Task: estimate the r2SCAN+rVV10 result for ZnB2C8N8 (space group P-3m1, no. 164).
Answer: ΔE<sub>f</sub> 0.21 eV/atom

Task: estimate the r2SCAN+rVV10 result for Ba<sub>2</sub>AlGe (space group Pmmn).
Answer: ΔE<sub>f</sub> -0.52 eV/atom

Q: What does WC give for TaZr<sub>2</sub>TiSi<sub>8</sub> (space group Amm2) (remark: doubtful: it includes the strain energy of another functional's geometry)?
A: The ΔE<sub>f</sub> is -0.60 eV/atom.

Task: estimate the r2SCAN meta-GGA result for WP<sub>2</sub> (space group Cmc2<sub>1</sub>).
Answer: ΔE<sub>f</sub> -0.41 eV/atom

Task: estimate the r2SCAN meta-GGA result for NaPaO<sub>3</sub> (space group Pnma).
Answer: ΔE<sub>f</sub> -3.31 eV/atom

Q: What does DFT (PBEsol) give for NbRuN (space group P4/nmm)?
A: The ΔE<sub>f</sub> is -0.69 eV/atom.

Task: estimate the r2SCAN meta-GGA result for CsCl-type TmAu (space group Pm-3m).
Answer: ΔE<sub>f</sub> -0.97 eV/atom

Task: estimate the DFT-LDA result for BiSe<sub>3</sub> (space group P4/mmm).
Answer: ΔE<sub>f</sub> 0.16 eV/atom